r2SCAN+rVV10 predicts that Zn₂SnSb₂ (I4cm) has an interband ε2 (0.5 eV) of 57, an interband ε2 (0.75 eV) of 41, an interband ε2 (1 eV) of 29, an interband ε2 (1.25 eV) of 23, an interband ε2 (1.5 eV) of 24 and an interband ε2 (2 eV) of 34.

r2SCAN gives YCuAg (C2/m) an interband ε2 (0.5 eV) of 59, an interband ε2 (0.75 eV) of 47, an interband ε2 (1 eV) of 40, an interband ε2 (1.25 eV) of 31, an interband ε2 (1.5 eV) of 20 and an interband ε2 (2 eV) of 12.

r2SCAN gives CoRu₃As₈ (P2/m) an interband ε2 (3 eV) of 20 and an interband ε2 (5 eV) of 16.

r2SCAN predicts that HfTaNb2C4 (P2/m) has an interband ε2 (3 eV) of 8.0 and an interband ε2 (5 eV) of 13.

r2SCAN predicts that VCr₂ (I4/mmm) has an interband ε2 (0.5 eV) of 32, an interband ε2 (0.75 eV) of 14, an interband ε2 (1 eV) of 19, an interband ε2 (1.25 eV) of 14, an interband ε2 (1.5 eV) of 13 and an interband ε2 (2 eV) of 28.

r2SCAN gives ordered ZrFeRhGa₀.₅Al₀.₅ (P4̄m2) an interband ε2 (0.5 eV) of 47, an interband ε2 (0.75 eV) of 40, an interband ε2 (1 eV) of 32, an interband ε2 (1.25 eV) of 27, an interband ε2 (1.5 eV) of 22 and an interband ε2 (2 eV) of 14.

r2SCAN gives SrPdSn (C2/m) an interband ε2 (3 eV) of 6.3 and an interband ε2 (5 eV) of 6.3.

r2SCAN+rVV10 predicts that PaPuSe4 (P4/mmm) has an interband ε2 (0.5 eV) of 3.2, an interband ε2 (0.75 eV) of 4.6, an interband ε2 (1 eV) of 6.7, an interband ε2 (1.25 eV) of 3.9, an interband ε2 (1.5 eV) of 3.4 and an interband ε2 (2 eV) of 13.

r2SCAN+rVV10 predicts that LaAuBi (P6₃/mmc) has an interband ε2 (0.5 eV) of 15, an interband ε2 (0.75 eV) of 15, an interband ε2 (1 eV) of 21, an interband ε2 (1.25 eV) of 21, an interband ε2 (1.5 eV) of 23 and an interband ε2 (2 eV) of 25.

r2SCAN predicts that Y₄MgRu₂Cu (R3̄m) has an interband ε2 (0.5 eV) of 41, an interband ε2 (0.75 eV) of 36, an interband ε2 (1 eV) of 26, an interband ε2 (1.25 eV) of 21, an interband ε2 (1.5 eV) of 19 and an interband ε2 (2 eV) of 15.

r2SCAN predicts that Y2SnN (R-3m) has an interband ε2 (0.5 eV) of 36, an interband ε2 (0.75 eV) of 30, an interband ε2 (1 eV) of 26, an interband ε2 (1.25 eV) of 23, an interband ε2 (1.5 eV) of 17 and an interband ε2 (2 eV) of 13.

r2SCAN predicts that Ba₂MgAg₂ (P4/mbm) has an interband ε2 (3 eV) of 5.8 and an interband ε2 (5 eV) of 2.6.

r2SCAN predicts that Sc₂RuGa₃ (R3̄m) has an interband ε2 (0.5 eV) of 63, an interband ε2 (0.75 eV) of 30, an interband ε2 (1 eV) of 27, an interband ε2 (1.25 eV) of 27, an interband ε2 (1.5 eV) of 21 and an interband ε2 (2 eV) of 15.

r2SCAN gives Sc5CN4 (I4/m) an interband ε2 (0.5 eV) of 13, an interband ε2 (0.75 eV) of 2.0, an interband ε2 (1 eV) of 5.3, an interband ε2 (1.25 eV) of 9.9, an interband ε2 (1.5 eV) of 8.8 and an interband ε2 (2 eV) of 6.5.

r2SCAN gives WCrRhIr (Pmmm) an interband ε2 (0.5 eV) of 36, an interband ε2 (0.75 eV) of 49, an interband ε2 (1 eV) of 63, an interband ε2 (1.25 eV) of 55, an interband ε2 (1.5 eV) of 51 and an interband ε2 (2 eV) of 40.

r2SCAN predicts that La2ScPt4Al3 (P-4m2) has an interband ε2 (0.5 eV) of 77, an interband ε2 (0.75 eV) of 46, an interband ε2 (1 eV) of 32, an interband ε2 (1.25 eV) of 25, an interband ε2 (1.5 eV) of 16 and an interband ε2 (2 eV) of 14.

r2SCAN gives Sc₂MnZnC (P4/mmm) an interband ε2 (0.5 eV) of 11, an interband ε2 (0.75 eV) of 18, an interband ε2 (1 eV) of 19, an interband ε2 (1.25 eV) of 15, an interband ε2 (1.5 eV) of 18 and an interband ε2 (2 eV) of 13.

r2SCAN gives Ir₃In₂S₂ (R3̄m) an interband ε2 (0.5 eV) of 11, an interband ε2 (0.75 eV) of 4.9, an interband ε2 (1 eV) of 5.3, an interband ε2 (1.25 eV) of 14, an interband ε2 (1.5 eV) of 23 and an interband ε2 (2 eV) of 20.

r2SCAN predicts that BaPt₅Si₂ (Immm) has an interband ε2 (0.5 eV) of 47, an interband ε2 (0.75 eV) of 41, an interband ε2 (1 eV) of 38, an interband ε2 (1.25 eV) of 30, an interband ε2 (1.5 eV) of 26 and an interband ε2 (2 eV) of 19.

r2SCAN gives Ta3AlC2 (P63/mmc) an interband ε2 (0.5 eV) of 41, an interband ε2 (0.75 eV) of 32, an interband ε2 (1 eV) of 30, an interband ε2 (1.25 eV) of 24, an interband ε2 (1.5 eV) of 22 and an interband ε2 (2 eV) of 36.

r2SCAN gives V₁₂WSi₃ (Pmmm) an interband ε2 (0.5 eV) of 134, an interband ε2 (0.75 eV) of 85, an interband ε2 (1 eV) of 66, an interband ε2 (1.25 eV) of 50, an interband ε2 (1.5 eV) of 39 and an interband ε2 (2 eV) of 29.

r2SCAN gives Ti₂AlSb₃ (P4̄m2) an interband ε2 (3 eV) of 25 and an interband ε2 (5 eV) of 14.

r2SCAN predicts that CaAg2GaAl (Imm2) has an interband ε2 (0.5 eV) of 30, an interband ε2 (0.75 eV) of 33, an interband ε2 (1 eV) of 21, an interband ε2 (1.25 eV) of 15, an interband ε2 (1.5 eV) of 20 and an interband ε2 (2 eV) of 16.

r2SCAN+rVV10 predicts that ordered Sr₀.₅Ca₀.₅MgBi₂ (I4mm) has an interband ε2 (0.5 eV) of 7.4, an interband ε2 (0.75 eV) of 6.3, an interband ε2 (1 eV) of 4.0, an interband ε2 (1.25 eV) of 2.5, an interband ε2 (1.5 eV) of 2.4 and an interband ε2 (2 eV) of 4.3.